DFT results

With PBEsol, we obtain for La<sub>2</sub>ZnCu<sub>3</sub> (space group Pmm2) (remark: without LO-TO splitting) a top zone-centre optical mode of 193 cm^-1. Calculations on VRh<sub>2</sub>Pt (space group P4/mmm) (double counting: fixed, bands: r2scan, kelvin: 600) with r²SCAN+DMFT at 600 K with a fixed double counting, paramagnetic yield a PM-state E<sub>gap</sub> (DMFT) of 0.0 eV, a m*/m<sub>band</sub> (DMFT) of 1.20, a DMFT Sommerfeld coefficient per mole of formula units of 9.5 mJ/(mol K²), a maximum persistent local magnetic moment along one axis in the paramagnetic state (DMFT) of 0.30 μB and a largest DMFT instantaneous on-site magnetic moment (z component) of 1.84 μB. With r2SCAN, we obtain for TaFe<sub>4</sub>Ni<sub>15</sub> (space group P4/mmm) a magnitude of the Fe spin magnetic moment with spin-orbit coupling of 3.24 μB. With r2SCAN, we obtain for V<sub>2</sub>CrSi (space group Ama2) (remark: metallic, and in good metals electrons carry most of the heat) a Pugh's ratio B/G of 1.71, a longitudinal sound velocity v<sub>L</sub> of 8.10 km/s, a speed of sound (transverse waves) of 4.65 km/s, an average speed of sound of 5.16 km/s, a θ<sub>Debye</sub> of 668 K and a theoretical minimum κ<sub>L</sub> of 1.8 W/(m K). With r2SCAN, we obtain for LiBF<sub>4</sub> (lithium borofluoride) (space group P3<sub>1</sub>21) a distance to the convex hull of 5 meV/atom, an E<sub>coh</sub> per atom of 5.05 eV/atom and a ρ<sub>calc</sub> of 2.13 g/cm^3. As measured, LiBF4 (P3121) has a density of 1.967 g/cm³. With r2SCAN, we obtain for the 119Sn Mössbauer spectrum of La<sub>2</sub>Au<sub>4</sub>SnGe<sub>3</sub> (space group P-4m2) an isomer shift (IS) at the Sn site relative to CaSnO<sub>3</sub> or SnO<sub>2</sub> of 2.02 mm/s, a quadrupole splitting (QS) at the Sn site of 1.13 mm/s, a principal EFG component V<sub>zz</sub> at the Sn site of -13.6 ×10²¹ V/m² and an EFG asymmetry parameter η at the Sn site of 0.00. With r²SCAN+rVV10, we obtain for Ba<sub>7</sub>Bi<sub>3</sub>O<sub>2</sub> (space group I4/mmm) an elastic shear modulus of 19 GPa and a modulus of elasticity in tension of 49 GPa. Calculations on SnTe<sub>2</sub> (tin ditelluride) (space group R-3m) with LDA yield a frequency of the lowest Γ-point optical mode (negative values denote imaginary frequencies) of 76.88 cm^-1. Calculations on Rb<sub>2</sub>TlRuCl<sub>6</sub> (space group I4/m) with r²SCAN+rVV10 yield an ab-plane hole mass of 8.8 m_0 and an effective mass of holes in the c direction of 3.9 m_0. With r2SCAN, we obtain for LaRhGeF (space group P4/nmm) an average QTAIM charge of La of 1.87 e, an average QTAIM charge of Rh of -0.67 e, an average QTAIM charge of Ge of -0.35 e and an average QTAIM charge of F of -0.86 e. Calculations on PbBiO<sub>2</sub>(NO<sub>3</sub>) (space group Cm) with r²SCAN+rVV10 shifted to the HSE06 gap yield an energy at which direct absorption first reaches 1 per micrometre of 3.45 eV, a calculated absorption edge offset above E<sub>g</sub> of 0.22 eV, an energy at which direct absorption first reaches 10 per micrometre of 4.27 eV, a direct absorption coefficient at 589 nm of 0.00 per μm and an ideal solar conversion efficiency of a 0.5 micron thick PV cell without phonon-assisted absorption of 1.7 %. Calculations on Ga<sub>2</sub>AlBP<sub>3</sub>Sb (space group P3m1) (1/1 superlattice) with PBEsol yield a formation energy per atom of -0.05 eV/atom. Calculations on heidornite (Na<sub>2</sub>Ca<sub>3</sub>B<sub>5</sub>O<sub>8</sub>(SO<sub>4</sub>)<sub>2</sub>(OH)<sub>2</sub>Cl) with r2SCAN yield an average phonon frequency of the O atoms of 538 cm^-1. Calculations on CuSiAsS (space group R3m) (at 300 kelvin) with r2SCAN yield a lattice thermal conductivity along the a axis within a single 100 nm grain of 7.9 W/(m K), a b-axis κ<sub>ph</sub> within one 100 nm crystallite of 7.9 W/(m K) and a grain-interior phonon thermal conductivity parallel to c at 100 nm grain size of 3.8 W/(m K). Calculations on Zr6Ir5Cu (space group Immm) with r2SCAN yield a plasma frequency ω<sub>p</sub> of 4.79 eV, a root mean square (RMS) electron velocity on the Fermi surface of 4.31 ×10⁵ m/s, an electrical resistivity times electron MFP of 10.2 ×10⁻¹⁶ Ω m², a lowest plasma frequency ω<sub>p</sub> of 4.24 eV, a largest intraband plasma frequency of 5.70 eV and a product of bulk resistivity and mean free path (ρ<sub>0λ</sub>) along the optimal axis of 7.25 ×10⁻¹⁶ Ω m². With PBEsol, we obtain for NaBiSn<sub>2</sub>O<sub>6</sub> (space group P4/mmm) a calculated band-gap energy of 1.75 eV.